Simulation summary

Crystal & Symmetry & Case & Theory & Theoretical band gap [eV] \\
\hline
CsYTe$_{3}$O$_{8}$ & R$\bar{3}$ & geometry optimized with r2SCAN & PBE0 & 5.40 \\
Ag2Zn2Cl7 & C2/m & - & hybrid DFT (HSE06) & 0.55 \\